Computed values

Formula & Space group & Method & Highest polar longitudinal frequency [cm-1] \\
\hline
MnSc$_2$TeO$_8$ & Cmmm & r2SCAN+U and HSE06 & 871 \\
YNbO$_4$ & P2/c & r²SCAN & 842 \\
Rb$_2$P$_3$ & Fmmm & r2SCAN and r2SCAN+rVV10 & 510 \\
CdInSbTe & R3m & r2SCAN and r2SCAN+rVV10 & 191 \\